Calculated properties

We ran r2SCAN on the lithium terbium yttrium sulfide Li₄TbY₃S₈ [R3̄m, rhombohedral] and found that its E_form is -2.1 eV atom⁻¹.